{"compound": "Zr2TaC3", "space_group": "P-3m1", "method": "PET-OMat-S (machine-learned potential)", "volume of the unit cell [Å³]": 74.16, "number of formula units Z": 1}
{"compound": "Rb2InScS4", "space_group": "P-3m1", "method": "optB86b-vdW", "volume of the unit cell (Z = 1) [Å³]": 196.2}
{"compound": "Hg2SeTe", "space_group": "P3m1", "method": "SCAN", "volume of the unit cell [Å³]": 126.8, "number of formula units Z": 1}
{"compound": "BaMg2Sb2", "space_group": "P-3m1", "method": "r2SCAN+U", "volume of the unit cell [Å³]": 162.8, "number of formula units Z": 1, "volume per atom [Å³]": 32.57}
{"compound": "MgLu3O", "space_group": "Pm-3m", "method": "N12", "volume of the unit cell [Å³]": 102.7, "number of formula units Z": 1}
{"compound": "ScAg2O4", "space_group": "I41/a", "method": "SevenNet-0 (machine-learned potential)", "volume of the unit cell [Å³]": 327.0, "number of atoms in the cell": 28, "volume per atom [Å³]": 11.68}
{"compound": "YAH (yttrium monoaluminate)", "method": "PBE", "volume of the unit cell [Å³]": 120.0, "number of formula units Z": 2}
{"compound": "defect chalcopyrite CdAl2Te4", "method": "HSE06+D3", "volume of the unit cell [Å³]": 429.7, "number of atoms in the cell": 14}
{"compound": "ordered Ga0.5Al0.5Bi", "space_group": "I-42d", "method": "LDA", "volume of the unit cell [Å³]": 495.0, "number of atoms in the cell": 16}
{"compound": "Ca2Ir2GaSi", "space_group": "P4mm", "method": "GAM", "volume of the unit cell [Å³]": 125.3, "number of formula units Z": 1}
{"compound": "CuSO4·5H2O", "space_group": "P-1", "method": "r2SCAN+rVV10", "volume of the unit cell [Å³]": 346.9, "number of formula units Z": 2, "volume per atom [Å³]": 8.260}
{"compound": "PrAsTe", "space_group": "Pnma", "method": "r²SCAN", "volume of the unit cell [Å³]": 335.6, "number of atoms in the cell": 12}
{"compound": "Li2Mg3Cl8", "space_group": "C2/m", "method": "r²SCAN", "volume of the unit cell [Å³]": 551.2, "number of formula units Z": 2, "volume per atom [Å³]": 21.20}
{"compound": "BaAuSi", "space_group": "P-6m2", "method": "r²SCAN", "volume of the unit cell (Z = 1) [Å³]": 81.63}
{"compound": "Ta8Nb8PbSe7", "space_group": "P4mm", "method": "r2SCAN+rVV10", "volume of the unit cell [Å³]": 458.4, "number of formula units Z": 1, "volume per atom [Å³]": 19.10}
{"compound": "YSiTe3", "space_group": "R-3", "method": "r2SCAN+rVV10", "volume of the unit cell (hexagonal axes) [Å³]": 993.6, "number of formula units Z": 6}
{"compound": "Ir3NiSi4", "space_group": "R3", "method": "PBEsol", "volume of the unit cell (hexagonal axes, 24 atoms) [Å³]": 306.9}
{"compound": "LuZrCu2Ga2", "space_group": "P-6m2", "method": "BEEF-vdW", "volume of the unit cell [Å³]": 106.9, "number of atoms in the cell": 6}
{"compound": "CoP2 (cobalt diphosphide)", "space_group": "P21/c", "method": "r²SCAN", "volume of the unit cell (Z = 4) [Å³]": 155.9}
{"compound": "LiThRh2", "space_group": "P4/mmm", "method": "PBEsol", "volume of the unit cell (Z = 1) [Å³]": 67.16, "volume per atom [Å³]": 16.79}
{"compound": "Hf2ZrN", "space_group": "Cmmm", "method": "r2SCAN+rVV10", "volume of the unit cell [Å³]": 139.9, "number of atoms in the cell": 8, "volume per atom [Å³]": 17.48}
{"compound": "Fr2NiCl6", "space_group": "Fm-3m", "method": "r²SCAN", "volume of the unit cell [Å³]": 1136, "number of formula units Z": 4, "volume per atom [Å³]": 31.55}
{"compound": "Sr8Ca15ScSb16", "space_group": "Cm", "method": "HSE06", "volume of the unit cell (80 atoms) [Å³]": 2901}
{"compound": "Ho2Co3GaSn4", "space_group": "Cmc21", "method": "PBE", "volume of the unit cell (Z = 4) [Å³]": 760.8}